IrS2 (space group Pa-3, cubic) was studied in LDA, where its unit cell volume (Z = 4) equals 180.6 Å³. Y2ZrN3 (space group C2/m) was studied in PBEsol, where its unit cell volume (12 atoms) equals 159.5 Å³ and its volume per atom equals 13.29 Å³. LiInAuSn (space group F-43m, cubic) was studied in PBEsol, where its unit cell volume (Z = 4) equals 319.5 Å³. NiAl (space group Pmmn, orthorhombic) was studied in HSE06, where its unit cell volume (Z = 2) equals 48.96 Å³. BiTeSe4 (space group P2/m) was studied in r2SCAN+D3, where its unit cell volume equals 165.2 Å³, its number of atoms in the cell equals 6 and its volume per atom equals 27.54 Å³. MoNi3 (space group P4/mmm, tetragonal) was studied in r2SCAN (remark: doubtful), where its unit cell volume (Z = 1) equals 47.15 Å³. Within rVV10, He (space group Fm-3m, cubic) (remark: doubtful: two programs disagree under rVV10) is found to have a unit cell volume of 67.61 Å³, a number of atoms in the cell of 4 and a volume per atom of 16.90 Å³. Within PET-OMat-S (machine-learned potential), Sc4MoAl3 (space group I4/mmm, tetragonal) is found to have a unit cell volume of 307.5 Å³ and a number of atoms in the cell of 16.